Calculated properties

hybrid DFT (HSE06) predicts that Cu3Ti5 [P4/mmm] has a computed bandgap energy of 0.0 eV.
DFT (r2SCAN) predicts that strontium yttrium tantalate [Fm-3m] has a principal component of the electric field gradient at the strontium site of 0.00 ×10²¹ V/m², a principal component of the electric field gradient at the yttrium site of 0.00 ×10²¹ V/m², a principal component of the electric field gradient at the tantalum site of 0.00 ×10²¹ V/m², a principal component of the electric field gradient at the oxygen site of -2.01 ×10²¹ V/m², an O quadrupolar asymmetry parameter ηQ of 0.00 and a modulus of the oxygen nuclear quadrupole coupling e²Qq/h of 1.25 MHz.